| formula | symmetry | system | functional | result |
|---|---|---|---|---|
| rock salt yttrium arsenide | - | -4.5% (001) biaxial strain | r2SCAN meta-GGA | strain energy E_s 76.39 meV per atom; avg. in-plane stress (+ = tension) -12.37 GPa |
| CaPt2Ge2 | P4/nmm | - | r2SCAN meta-GGA | crystal density 10.20 g cm⁻³; energy of cohesion 5.07 eV atom⁻¹; D(E_F) 0.42 per eV per atom |